Simulation summary

Q: What does r2SCAN+rVV10 give for KCeGaS4 [P21/m]?
A: The unit cell volume is 345.1 Å³ and the number of formula units Z is 2.